DFT results

Crystal	Symmetry	Theory	Resistivity times mean free path along worst axis [×10⁻¹⁶ Ω m²]
Hf2TiB2	Immm	DFT (r2SCAN)	30.9